| Compound | Symmetry | Functional | Result |
|---|---|---|---|
| Ba2SrPbTe4 | P2/m | DFT-PBEsol | unit cell volume (Z = 1) 305.9 Å³ |
| CuFe2S6 | P21/c | r2SCAN+rVV10 | volume of the conventional unit cell (Z = 2) 257.8 Å³ |
| In1 La2 Sb1 Te6 | Cm, No. 8 | MACE-MPA-0+D3(BJ) (machine-learned potential) | unit cell volume 707.2 Å³; number of atoms in the cell 20 |
| Al1 Ba2 Ge1 | Amm2, No. 38 | DFT-r2SCAN | unit-cell volume (Z = 2) 282.0 Å³; volume per atom 35.25 Å³ |
| Cu2As | P4/nmm | DFT-PBEsol | unit cell volume (6 atoms) 82.35 Å³ |
| S3 Se2 Y6 | C2/m, No. 12 | r2SCAN+rVV10 | unit cell volume 517.0 Å³; number of formula units Z 2; volume per atom 23.50 Å³ |
| Sr4CdHgP2As2 | Pm | DFT-PBEsol | cell volume 287.8 Å³; number of formula units Z 1 |
| Cu2 Pt1 Sc2 | I4/mmm, No. 139 | PET-OMat-S (machine-learned potential) | unit cell volume 163.2 Å³; number of atoms in the cell 10; volume per atom 16.32 Å³ |
| C9 Cs1 Ni3 Th1 Y3 | Pmn21, No. 31 | DFT-r2SCAN | unit cell volume 516.1 Å³; number of formula units Z 2; volume per atom 15.18 Å³ |
| N4 Sc2 Y1 Zr1 | R3m, No. 160 | DFT-r2SCAN | volume of the unit cell (hexagonal axes) 295.2 Å³; number of formula units Z 3; volume per atom 12.30 Å³ |
| Cs1 Hg1 In1 Se2 | Cmme, No. 67 | DFT-r2SCAN | unit cell volume 724.4 Å³; number of formula units Z 4 |
| As1 Ga1 In4 Sb4 | Imm2, No. 44 | SevenNet-0 (machine-learned potential) | unit-cell volume 674.7 Å³; number of formula units Z 2 |